First-principles data

beta-TeO3 was studied in r²SCAN, where its high-frequency dielectric constant ε_∞ used in the polaron model equals 4.50, its static relative permittivity ε_s entering the polaron model equals 12.5 and its mean LO-phonon energy E_LO equals 70 meV.